{"compound": "LaNCl3", "space_group": "P-1", "method": "r2SCAN+rVV10", "distance to the convex hull [meV per atom]": 105, "cohesive energy of the solid [eV atom⁻¹]": 4.79, "D_calc [g/cm³]": 2.97}